* Cu₃Te₂Se (#44): r²SCAN electric field gradient V_zz at Te 8.34 ×10²¹ V/m², η of the EFG at Te 0.85, electric field gradient V_zz at Se -2.01 ×10²¹ V/m², η of the EFG at Se 0.11
* Hf₅BN₄ (#87): r²SCAN electric field gradient V_zz at B 0.41 ×10²¹ V/m², η of the EFG at B 0.00, B quadrupolar coupling magnitude 0.404 MHz, B NQR frequency ν_NQR (highest line) 0.202 MHz, electric field gradient V_zz at N 0.61 ×10²¹ V/m², η of the EFG at N 0.34
* intermetallic TaNiCu₂ (#59): r²SCAN electric field gradient V_zz at Ta -13.0 ×10²¹ V/m², η of the EFG at Ta 0.94, Ta quadrupolar coupling magnitude 1000 MHz, Ta NQR frequency ν_NQR (highest line) 194 MHz, electric field gradient V_zz at Ni -2.66 ×10²¹ V/m², η of the EFG at Ni 0.64
* Zr₅GeSb₂ (#140): r²SCAN electric field gradient V_zz at Ge 11.7 ×10²¹ V/m², η of the EFG at Ge 0.00, Ge quadrupolar coupling magnitude 55.5 MHz, Ge NQR frequency ν_NQR (highest line) 9.25 MHz, electric field gradient V_zz at Sb 12.5 ×10²¹ V/m², η of the EFG at Sb 0.88
* Fe2Rh3Cu (P-3m1): r²SCAN electric field gradient V_zz at Cu 0.21 ×10²¹ V/m², η of the EFG at Cu 0.00, Cu quadrupolar coupling magnitude 1.12 MHz, Cu NQR frequency ν_NQR (highest line) 0.561 MHz
* C₁₃H₁₇NO₃S₃ (#2): r2SCAN+rVV10 electric field gradient V_zz at N -10.4 ×10²¹ V/m², η of the EFG at N 0.31, N quadrupolar coupling magnitude 5.13 MHz, N NQR frequency ν_NQR (highest line) 4.24 MHz
* C12H12Br2CdN2 (C2/c): r2SCAN+rVV10 electric field gradient V_zz at Br -13.8 ×10²¹ V/m², η of the EFG at Br 0.62, Br quadrupolar coupling magnitude 103 MHz, Br NQR frequency ν_NQR (highest line) 54.6 MHz
* intermetallic Fe₂MnGa (#123): r²SCAN electric field gradient V_zz at Fe -5.07 ×10²¹ V/m², η of the EFG at Fe 0.28, electric field gradient V_zz at Mn -5.92 ×10²¹ V/m², η of the EFG at Mn 0.00, Mn quadrupolar coupling magnitude 47.3 MHz, Mn NQR frequency ν_NQR (highest line) 14.2 MHz
* V4GeC2S (P-6m2): r²SCAN electric field gradient V_zz at S 2.04 ×10²¹ V/m², η of the EFG at S 0.00, S quadrupolar coupling magnitude 3.43 MHz, S NQR frequency ν_NQR (highest line) 1.71 MHz
* FrAgCu₂Se₂ (francium silver copper selenide) (#12): r2SCAN+rVV10 electric field gradient V_zz at Fr -4.13 ×10²¹ V/m², η of the EFG at Fr 0.38, electric field gradient V_zz at Ag -16.8 ×10²¹ V/m², η of the EFG at Ag 0.04, electric field gradient V_zz at Cu -7.40 ×10²¹ V/m², η of the EFG at Cu 0.06
* NaMg4Bi3 (R-3m): r2SCAN+rVV10 electric field gradient V_zz at Na -0.042 ×10²¹ V/m², η of the EFG at Na 0.00, Na quadrupolar coupling magnitude 0.106 MHz, Na NQR frequency ν_NQR (highest line) 0.053 MHz
* Mg2Pd5GeSi2 (P4/mbm): r²SCAN electric field gradient V_zz at Mg 1.11 ×10²¹ V/m², η of the EFG at Mg 0.76, Mg quadrupolar coupling magnitude 5.33 MHz, Mg NQR frequency ν_NQR (highest line) 1.47 MHz, electric field gradient V_zz at Ge 1.13 ×10²¹ V/m², η of the EFG at Ge 0.00
* Ba₂Mn₃Sb₂O₂ (#139): r²SCAN electric field gradient V_zz at Ba -0.16 ×10²¹ V/m², η of the EFG at Ba 0.25, Ba quadrupolar coupling magnitude 0.926 MHz, Ba NQR frequency ν_NQR (highest line) 0.468 MHz, electric field gradient V_zz at Sb 2.10 ×10²¹ V/m², η of the EFG at Sb 0.21
* Ni₃PtN (nickel platinum nitride) (#221): r²SCAN electric field gradient V_zz at Ni 2.24 ×10²¹ V/m², η of the EFG at Ni 0.00, Ni quadrupolar coupling magnitude 8.76 MHz, Ni NQR frequency ν_NQR (highest line) 4.38 MHz, electric field gradient V_zz at Pt 0.00 ×10²¹ V/m², electric field gradient V_zz at N 0.00 ×10²¹ V/m²
* D019 Ti3Ga (P63/mmc): r²SCAN electric field gradient V_zz at Ti -2.38 ×10²¹ V/m², η of the EFG at Ti 0.18, Ti quadrupolar coupling magnitude 14.2 MHz, Ti NQR frequency ν_NQR (highest line) 3.04 MHz, electric field gradient V_zz at Ga 0.02 ×10²¹ V/m²
* Cs₂Cu₂CdBr₆ (cesium copper cadmium bromide) (#12): r2SCAN+rVV10 electric field gradient V_zz at Cs 1.31 ×10²¹ V/m², η of the EFG at Cs 0.24, Cs quadrupolar coupling magnitude 0.109 MHz, Cs NQR frequency ν_NQR (highest line) 0.023 MHz, electric field gradient V_zz at Cu 10.2 ×10²¹ V/m², η of the EFG at Cu 0.02
* Cr₂TiSe₄ (chromium titanium selenide) (#8): r²SCAN electric field gradient V_zz at Ti -2.78 ×10²¹ V/m², η of the EFG at Ti 0.25, Ti quadrupolar coupling magnitude 16.6 MHz, Ti NQR frequency ν_NQR (highest line) 3.53 MHz
* C₁₄H₁₇F₂NO₄ (#2): r2SCAN+rVV10 electric field gradient V_zz at N -9.64 ×10²¹ V/m², η of the EFG at N 0.04, N quadrupolar coupling magnitude 4.77 MHz, N NQR frequency ν_NQR (highest line) 3.62 MHz
* intermetallic TiPd₉Zn₂ (#123): r²SCAN electric field gradient V_zz at Ti -0.50 ×10²¹ V/m², η of the EFG at Ti 0.00, Ti quadrupolar coupling magnitude 2.98 MHz, Ti NQR frequency ν_NQR (highest line) 0.639 MHz, electric field gradient V_zz at Zn 0.36 ×10²¹ V/m², η of the EFG at Zn 0.00
* CsAgB₂Br₈ (#147): r2SCAN+rVV10 electric field gradient V_zz at B -0.103 ×10²¹ V/m², η of the EFG at B 0.00, B quadrupolar coupling magnitude 0.101 MHz, B NQR frequency ν_NQR (highest line) 0.051 MHz
* tristrontium uranate (#14): r²SCAN electric field gradient V_zz at U 15.2 ×10²¹ V/m², η of the EFG at U 0.60
* LaMgSiH (#129): r²SCAN electric field gradient V_zz at La 7.62 ×10²¹ V/m², η of the EFG at La 0.00, La quadrupolar coupling magnitude 37.9 MHz, La NQR frequency ν_NQR (highest line) 8.13 MHz, electric field gradient V_zz at Mg -0.35 ×10²¹ V/m², η of the EFG at Mg 0.00
* BaVP (barium vanadium phosphide) (#129): r2SCAN+rVV10 electric field gradient V_zz at Ba -13.1 ×10²¹ V/m², η of the EFG at Ba 0.00, Ba quadrupolar coupling magnitude 74.5 MHz, Ba NQR frequency ν_NQR (highest line) 37.3 MHz, electric field gradient V_zz at V 0.46 ×10²¹ V/m², η of the EFG at V 0.00
* intermetallic MnAu₄In (#123): r²SCAN electric field gradient V_zz at Mn -1.62 ×10²¹ V/m², η of the EFG at Mn 0.00, Mn quadrupolar coupling magnitude 12.9 MHz, Mn NQR frequency ν_NQR (highest line) 3.87 MHz, electric field gradient V_zz at In -4.67 ×10²¹ V/m², η of the EFG at In 0.00